First-principles data

compound	functional	cell volume V [Å³]	number of formula units Z
alpha-cristobalite SiO₂	GGA-PBE	183.2	4